First-principles data

PBE predicts that Ir3CuAl12 (Pmm2) has a cell volume of 249.4 Å³, a number of atoms in the cell of 16 and a volume per atom of 15.59 Å³.